Cd1 Cl1 O3 V1 in Pnma by r2SCAN => total (electronic + ionic) dielectric constant 11.3
K1 La1 O2 in P6₃/mmc by r²SCAN+D4 => total (electronic + ionic) dielectric constant 17.1
CaCoSnO4 in Imma by r²SCAN+U and HSE06 => total (electronic + ionic) dielectric constant 9.6
Cu1 Er2 O14 S2 Te2 in P1̄ by r²SCAN and HSE06 => total (electronic + ionic) dielectric constant 9.3
BeCuGaSe3 in Cm by PBEsol (remark: doubtful) => total (electronic + ionic) dielectric constant 11.6
Ba2 H2 Te1 in I4/mmm by r2SCAN => total (electronic + ionic) dielectric constant 12.4
Hf2 O6 Ti1 in P4₂/mnm by r²SCANh => total (electronic + ionic) dielectric constant 45.2
Bi2 S3 in C2/m by r²SCAN and r²SCAN+rVV10 => total (electronic + ionic) dielectric constant 59.3 [observed: Bi2 S3 (Pnma): static permittivity 100 (single crystal)]
Ga3AlP2As2 in R3m by r2SCAN => total (electronic + ionic) dielectric constant 11.7
Y2Si4CN6 in P21/c by r2SCAN => total (electronic + ionic) dielectric constant 16.5
Na2HgSnSSe3 in Cm by PBEsol (remark: doubtful) => total (electronic + ionic) dielectric constant 10.9
NaLiBe2P2 in P-3m1, on the lattice of NaLiBe2As2 by PBEsol => total (electronic + ionic) dielectric constant 16.1
Ba2 Pb1 S1 Sr1 Te3 in Pm by PBEsol => total (electronic + ionic) dielectric constant 16.8
C17 Si16 in P31m by r2SCAN => total (electronic + ionic) dielectric constant 9.9
O2 Rb2 Sn1 in P2₁2₁2₁ by HSEsol => total (electronic + ionic) dielectric constant 9.0
F1 Li1 O4 Si1 Sr2 in P2₁/m by r2SCAN => total (electronic + ionic) dielectric constant 14.8
O2 Sr1 Zn1 in R3̄m by r²SCAN+D4 => total (electronic + ionic) dielectric constant 6.5
Br2 Cl1 Na3 in P3̄m1 by PBEsol => total (electronic + ionic) dielectric constant 6.5
La2 S3 in R3̄ by r2SCAN => total (electronic + ionic) dielectric constant 14.2 [observed: La2 S3 (phase not stated): static permittivity 19.6 (at 1 kHz)]
Cd2 Na1 S1 Sc1 Se3 in Cm by r2SCAN => total (electronic + ionic) dielectric constant 8.6
F3 Ge1 K1 in P2₁/m by PBEsol => total (electronic + ionic) dielectric constant 6.4
CuAl3As2S2 in P-4m2 by PBEsol (remark: doubtful) => total (electronic + ionic) dielectric constant 10.5
Rb2 Se4 W1 in Pnma by r²SCAN and r²SCAN+rVV10 => total (electronic + ionic) dielectric constant 7.4
Ba1 O5 Tb2 Zn1 in Pnma by r2SCAN => total (electronic + ionic) dielectric constant 19.5
O6 Te1 Ti1 Zn1 in P312 by PBEsol => total (electronic + ionic) dielectric constant 25.4
Ba1 Cu1 F7 Fe1 in Cc by r²SCAN+U and HSE06 => total (electronic + ionic) dielectric constant 10.7
Cd2 O4 Pb1 in C2/m by r2SCAN (remark: doubtful) => total (electronic + ionic) dielectric constant 17.2
CsKH2S2 in Pm, +2% biaxial strain in the (100) plane by PBEsol => total (electronic + ionic) dielectric constant 9.6
Bi1 Na2 Se1 Te3 Y1 in Pm by PBEsol => total (electronic + ionic) dielectric constant 22.2
Cl1 Lu1 O4 Sb2 in P4/mmm by PBEsol (remark: doubtful) => total (electronic + ionic) dielectric constant 32.9
In2Si2O7 in C2/m by r2SCAN => total (electronic + ionic) dielectric constant 8.7
Ba2 O6 Sn1 Zr1 in Fm3̄m, at 1.5 GPa by PBEsol => total (electronic + ionic) dielectric constant 27.4